Calculated properties

With DFT (r2SCAN), we obtain for tin-119 Mössbauer spectra of Ca2NiSn3 [Fmmm] a mean isomer shift δ with respect to CaSnO3 or SnO2 of 1.93 mm/s.
With DFT (r2SCAN), we obtain for the (111) surface plane of YCuO3 [Pbcm] (O termination above CuO2) a surface relaxation Δz of the outer O atoms (relative to the slab center, outward positive) of -0.12 angstrom.